Within r²SCAN, AgMg5Y4 in #12 (remark: metallic, and in good metals electrons carry most of the heat) is found to have a bulk over shear modulus of 1.84, a longitudinal sound speed of 4.61 km/s, a transverse sound speed of 2.59 km/s, a mean sound speed of 2.88 km/s, a Debye temperature of 290 K and a minimum lattice thermal conductivity of 0.62 W/(m K).

a CdGeAs2(110)/BiInO3(100) stack was studied in r2SCAN+rVV10 with HSE06 band edges, where its valence offset (film less substrate) equals 1.89 eV.

La2Pt3AuAl4 in P-4m2 was studied in r²SCAN, where its electrons per atom (filled shells, Au 5d) equals 9.6, its band centre from the Fermi level (filled shells, Au 5d) equals -5.42 eV, its electrons per atom (filled shells, Al 3p) equals 2.1 and its band centre from the Fermi level (filled shells, Al 3p) equals -3.13 eV.

Within r²SCAN, RuRb4O4 in #12 is found to have a bulk modulus of 31 GPa.